Computed values

At the HSE06 hybrid DFT level, Cd$_{2}$HgZnTe$_{4}$ (space group P3m1, No. 156) shows a lowest ω$_{opt}$(Γ) (< 0 if imaginary) of 22.27 cm^-1.

According to r2SCAN meta-GGA, RhCu$_{2}$In (space group P4/mmm, No. 123) has a lowest ω$_{opt}$(Γ) (< 0 if imaginary) of 124.2 cm^-1.

According to GGA-PBEsol, B1 strontium monoxide (shear strain of +1.2% between the [001] and [110] directions) has a lowest ω$_{opt}$(Γ) (< 0 if imaginary) of 205.4 cm^-1.

At the SevenNet-0 (machine-learned potential) level, CsKBiF$_{6}$ (space group P3m1, No. 156) shows a lowest ω$_{opt}$(Γ) (< 0 if imaginary) of -42.49 cm^-1.

At the r2SCAN meta-GGA level, Mg$_{2}$Cd$_{3}$S$_{3}$Te$_{2}$ (space group R3m, No. 160) (-0.8% uniaxial strain parallel to [11$\bar{2}$0]) shows a lowest ω$_{opt}$(Γ) (< 0 if imaginary) of 24.95 cm^-1.

According to PET-OMAD-S (machine-learned potential), K$_{5}$AuBr$_{4}$ (space group C2/m, No. 12) has a lowest ω$_{opt}$(Γ) (< 0 if imaginary) of 34.22 cm^-1.

According to HSE06 hybrid DFT, Li2ScTlS2Se2 (space group P1) (-1.5% uniaxial strain along [010]) has a lowest ω$_{opt}$(Γ) (< 0 if imaginary) of 65.82 cm^-1.

At the HISS level, α′-Ag3In (space group Pm-3m) (+1% uniaxial strain along [111], other dimensions held) shows a lowest ω$_{opt}$(Γ) (< 0 if imaginary) of 92.01 cm^-1.

According to GGA-PBEsol, monoclinic barium carbonate (P = 8 GPa) has a lowest ω$_{opt}$(Γ) (< 0 if imaginary) of 103.2 cm^-1, a mean clamped-ion dielectric constant of 3.522 and a long-wavelength index of refraction (isotropic average) of 1.877. In experiments on BaCO3 (witherite, Pnma) at ambient pressure, the refractive index is 1.6 (powder, pigment, direction-averaged).

According to r²SCAN+D3(BJ), CNH$_{6}$F (space group R3m, No. 160) has a lowest ω$_{opt}$(Γ) (< 0 if imaginary) of 117.8 cm^-1.

According to PET-OMat-S+D3(BJ) (machine-learned potential), Mg$_{2}$HgZn$_{2}$Se$_{5}$ (space group R3m, No. 160) (+3% uniaxial strain parallel to [11$\bar{2}$0]) has a lowest ω$_{opt}$(Γ) (< 0 if imaginary) of 19.52 cm^-1.

At the GGA-PBEsol level, monoclinic AlNbO4 (space group C2/m) (+1.5% uniaxial strain along [010]) shows a lowest ω$_{opt}$(Γ) (< 0 if imaginary) of 112.5 cm^-1, a mean clamped-ion dielectric constant of 4.202 and a long-wavelength index of refraction (isotropic average) of 2.050.

According to GGA-PBEsol, Ag$_{2}$ScGe (space group P4/mmm, No. 123) has a lowest ω$_{opt}$(Γ) (< 0 if imaginary) of 72.36 cm^-1.

At the HSE06 hybrid DFT level, CsRbHCl (space group R3m, No. 160) ((0001)-plane biaxial strain: +1.6%) shows a lowest ω$_{opt}$(Γ) (< 0 if imaginary) of 46.40 cm^-1.

According to r2SCAN meta-GGA, Ga$_{3}$AlN$_{2}$P$_{2}$ (space group Cm, No. 8) (+1.5% uniaxial strain parallel to [010]) has a lowest ω$_{opt}$(Γ) (< 0 if imaginary) of 89.05 cm^-1.

According to Stillinger-Weber (force field), Hg$_{3}$ZnSe$_{2}$Te$_{2}$ (space group R3m, No. 160) has a lowest ω$_{opt}$(Γ) (< 0 if imaginary) of 29.27 cm^-1.

At the PET-MAD-S 1.6 (machine-learned potential) level, ZrRu2Sb (space group P4/mmm) shows a lowest ω$_{opt}$(Γ) (< 0 if imaginary) of 96.18 cm^-1.

At the GGA-PBEsol level, SrMg$_{3}$S$_{4}$ (space group Cmmm, No. 65) shows a lowest ω$_{opt}$(Γ) (< 0 if imaginary) of 99.34 cm^-1, a mean clamped-ion dielectric constant of 5.613 and a long-wavelength index of refraction (isotropic average) of 2.369.

At the PET-OMat-S (machine-learned potential) level, LaMoGeN (space group P4/nmm, No. 129) shows a lowest ω$_{opt}$(Γ) (< 0 if imaginary) of 32.81 cm^-1.

At the SOGGA level, Zr2AgCu (space group P4/mmm) shows a lowest ω$_{opt}$(Γ) (< 0 if imaginary) of 105.8 cm^-1.

According to PET-MAD-S 1.6+D3(BJ) (machine-learned potential), As2OSeS (space group P1) (-0.8% biaxial strain in the (010) plane) has a lowest ω$_{opt}$(Γ) (< 0 if imaginary) of 41.91 cm^-1.

At the GGA-PBEsol level, Au$_{4}$Pd$_{3}$ (space group I4/mmm, No. 139) shows a lowest ω$_{opt}$(Γ) (< 0 if imaginary) of 43.35 cm^-1.

According to GGA-PBEsol, Lu$_{2}$CS (space group P6$_{3}$/mmc, No. 194) has a lowest ω$_{opt}$(Γ) (< 0 if imaginary) of 52.66 cm^-1.

At the HSE12s level, WAl$_{2}$ (space group Cmcm, No. 63) shows a lowest ω$_{opt}$(Γ) (< 0 if imaginary) of 131.3 cm^-1.